Simulation summary

r2SCAN meta-GGA gives a randomly substituted solid solution of GdBiSn2O7 (space group Fd-3m) (remark: The cell didn't keep the structure that is given, since the atoms of one kind of site moved 0.21 Å together, so its values are those of a distorted form) a mean Gd–O bond distance in the given structure of 2.48 angstrom and a mean Bi–O bond distance in the given structure of 2.55 angstrom.